When the (1 0 0) surface of WMo10 (C2/m) (9.5 Å film) is calculated with DFT-r2SCAN, the mean distance to the closest neighbouring atom is 2.648 Å, the distance between the top and bottom atomic planes of the slab is 8.835 Å and the shortest interatomic distance d_min is 2.544 Å.